compound	space group	system	method	remark	hole effective mass mh* harmonically averaged over directions [m₀]
VOCl2Br	C2/m	-	rVV10	doubtful	1.229
trigonal CsGeO6Cl	P312	-0.8% strain applied along the [11-20] axis	r²SCAN+D3(BJ)	doubtful	5.429
triclinic C6H6N2O2Te	P-1	-1% isotropic strain within the (001) plane	r²SCAN+D3(BJ)	-	2.113
LiHg2InSe2S2	P-4	+2% biaxial strain in the (001) plane, other dimensions held	mBEEF	-	0.383